Calculated properties

According to DFT (PBEsol), CrNb2CN2 [Immm] has a unit cell volume of 120.6 Å³, a number of atoms in the cell of 12 and a volume per atom of 10.05 Å³.
According to DFT (PBE), Li2BO [P-3m1] has a unit cell volume (Z = 2) of 59.68 Å³.
According to DFT (PBE), TiMo<sub>8</sub>Pt [P4mm] has a unit cell volume of 158.2 Å³ and a number of formula units Z of 1.
At the DFT (PBEsol) level, Hf2ReZn [Fm-3m] shows a unit cell volume of 277.1 Å³ and a number of atoms in the cell of 16.
At the r2SCAN+rVV10 level, Be<sub>3</sub>As<sub>2</sub> (beryllium arsenide) [Pn-3m] shows a unit cell volume (10 atoms) of 146.5 Å³.
According to MACE-MPA-0+D3(BJ) (machine-learned potential), Al<sub>6</sub>As<sub>3</sub>SbP<sub>2</sub> [Cm] has a unit cell volume of 542.7 Å³, a number of formula units Z of 2 and a volume per atom of 22.61 Å³.
According to r2SCAN meta-GGA, Ba4Ge [Pm-3m] has a unit cell volume of 294.1 Å³, a number of formula units Z of 1 and a volume per atom of 58.82 Å³.
At the r2SCAN+rVV10 level, Ba<sub>5</sub>Ge<sub>3</sub>H [I4/mcm] shows a unit cell volume (Z = 4) of 1180 Å³.
According to DFT-LDA, MgHg3S2Te2 [R3m] has a unit cell volume (hexagonal axes, 24 atoms) of 688.8 Å³.
At the r2SCANh level, CuZnGaSe<sub>3</sub> [Cm] shows a unit cell volume of 265.4 Å³ and a number of formula units Z of 2.
According to DFT (PBE), Mg3B5C [Amm2] has a unit cell volume of 166.0 Å³, a number of atoms in the cell of 18 and a volume per atom of 9.223 Å³.
At the DFT (PBEsol) level, HfZr<sub>2</sub>SiO<sub>8</sub> [I-42m] shows a unit cell volume (24 atoms) of 252.8 Å³.
According to r2SCAN meta-GGA, TiNb2Sn [Ama2] has a unit cell volume (Z = 4) of 294.7 Å³.
At the r2SCAN+rVV10 level, Rb2CuInBr6 [Fm-3m] shows a unit cell volume (40 atoms) of 1194 Å³ and a volume per atom of 29.86 Å³.
At the r2SCAN meta-GGA level, CaAl2SiS6 [Cmce] shows a unit cell volume of 1830 Å³ and a number of formula units Z of 8.
According to HSE06 hybrid DFT, Gd<sub>2</sub>MgZrO<sub>6</sub> [Ibca] has a unit cell volume of 1107 Å³ and a number of atoms in the cell of 80.
At the r2SCAN meta-GGA level, Mn6Fe3Co2Ni [Cm] shows a unit cell volume of 243.4 Å³ and a number of atoms in the cell of 24.
At the r2SCAN meta-GGA level, TaRuCo2 [P4/mmm] shows a unit cell volume (4 atoms) of 50.85 Å³.
At the r2SCAN+rVV10 level, CdZn3S4 [P-43m] shows a unit cell volume (8 atoms) of 165.3 Å³ and a volume per atom of 20.66 Å³.
According to rVV10, Hf<sub>2</sub>ZrS<sub>2</sub>TeSe<sub>3</sub> [Cm] has a unit cell volume (Z = 2) of 471.7 Å³.
According to DFT-LDA, hcp copper has a unit cell volume of 21.98 Å³, a number of atoms in the cell of 2 and a volume per atom of 10.99 Å³.
According to r2SCAN+U, Ba<sub>4</sub>Y<sub>2</sub>Cu<sub>5</sub>FeO<sub>14</sub> [Cmmm] has a unit cell volume (Z = 2) of 696.8 Å³.
At the DFT (PBE) level, CaB<sub>6</sub> (calcium hexaboride) [Pm-3m] shows a unit cell volume of 71.21 Å³ and a number of atoms in the cell of 7.
According to r2SCAN meta-GGA, Sc<sub>2</sub>Ni<sub>2</sub>Zn [Immm] has a unit cell volume (10 atoms) of 156.5 Å³.
According to revTPSS, B3 aluminum arsenide has a unit cell volume (Z = 4) of 183.8 Å³ and a volume per atom of 22.98 Å³.
At the HSE06 hybrid DFT level, BaMg2Sb2 [P-3m1] shows a unit cell volume (Z = 1) of 162.0 Å³.
According to r2SCAN meta-GGA, Ag<sub>2</sub>HgSiTe<sub>4</sub> [I-4] has a unit cell volume (Z = 2) of 505.9 Å³.
According to PET-OMAD-S (machine-learned potential), Sn2GeSi2 [R-3m] has a unit cell volume (hexagonal axes, 30 atoms) of 774.4 Å³.
At the r2SCAN+rVV10 level, Sr<sub>3</sub>CaPt [C2/c] shows a unit cell volume of 1702 Å³ and a number of atoms in the cell of 40.
At the r2SCAN+rVV10 level, Y<sub>6</sub>MnBi<sub>2</sub> [P-62m] shows a unit cell volume (Z = 1) of 259.5 Å³.
At the r2SCAN meta-GGA level, Ba24Bi15O60(NO4) [R3m] shows a unit cell volume (hexagonal axes, 312 atoms) of 5688 Å³.
At the r2SCAN+U+rVV10 level, CsCo<sub>2</sub>Cl<sub>5</sub> [Cmmm] shows a unit cell volume (16 atoms) of 366.9 Å³.